titanium(II) sulfide [Pnma] by r2SCAN => dNN(Ti–S) 2.41 Å
B1 Bi1 S4 Sr1 [C2/m] by r2SCAN+rVV10 => dNN(B–S) 1.80 Å, dNN(Bi–S) 2.53 Å, dNN(Sr–S) 3.08 Å
In1 Pd6 Sb2 [P-62m] by r2SCAN => dNN(Pd–Sb) 2.62 Å, dNN(Pd–In) 2.71 Å
SrMgPdAg [R3m] by r2SCAN => dNN(Mg–Pd) 2.70 Å, dNN(Mg–Ag) 2.77 Å, dNN(Sr–Pd) 3.14 Å
Cu1 F6 Se1 [P-1] by r2SCAN => dNN(Se–F) 1.89 Å, dNN(Cu–F) 1.93 Å
Be1 Eu3 O5 [Pnma] by r2SCAN => dNN(Be–O) 1.60 Å, dNN(Eu–O) 2.34 Å
Nb1 Rh4 Ti5 [P4/mmm] by r2SCAN => dNN(Ti–Rh) 2.65 Å, dNN(Ti–Nb) 2.77 Å
inverse spinel cobalt gallate [Imma] by r2SCAN+U => dNN(Ga–O) 1.86 Å, dNN(Co–O) 2.06 Å
Ba2 Bi4 Pd3 Rh1 [P-4m2] by r2SCAN+rVV10 => dNN(Pd–Bi) 2.75 Å, dNN(Rh–Bi) 2.75 Å, dNN(Ba–Rh) 3.59 Å
Au2 Pt1 Sc3 [P4/mmm] by r2SCAN => dNN(Sc–Pt) 2.85 Å, dNN(Sc–Au) 2.92 Å
P4 Pd4 Zr3 [Pm] by r2SCAN => dNN(Pd–P) 2.39 Å, dNN(Zr–P) 2.58 Å
C3 Ru1 Sc2 W1 [Cm] by r2SCAN => dNN(Ru–C) 1.99 Å, dNN(W–C) 1.99 Å, dNN(Sc–C) 2.27 Å
C13H16N4O4S [P-1] by r2SCAN+rVV10 => nearest-neighbour C–C distance 1.35 Å, dNN(C–S) 1.70 Å
In2 Sn1 Sr5 [I4/mcm] by r2SCAN => nearest-neighbour In–In distance 2.81 Å, dNN(Sr–In) 3.48 Å, dNN(Sr–Sn) 3.64 Å
C24H18BrCo2KO8 [P-1] by r2SCAN+rVV10 => dNN(K–O) 2.75 Å
Mo3 Ta1 W2 [P4/mmm] by r2SCAN => dNN(W–Mo) 2.73 Å, dNN(Ta–Mo) 2.78 Å
Fe1 In4 Mg1 [Pmma] by r2SCAN => dNN(Fe–In) 2.65 Å, dNN(Mg–Fe) 2.82 Å
O5 Pu1 Rb4 [I4] by r2SCAN => dNN(Pu–O) 2.00 Å, dNN(Rb–O) 2.74 Å
H2 Te1 Zr1 [R3m] by r2SCAN => dNN(Zr–H) 2.10 Å, nearest-neighbour H–H distance 2.14 Å, dNN(H–Te) 2.72 Å